formula; space group; functional; volume of the unit cell [Å³]; number of atoms in the cell
Bi₂Pb₂Po₂S₃; No. 164; r2SCAN+rVV10; 270.4; 9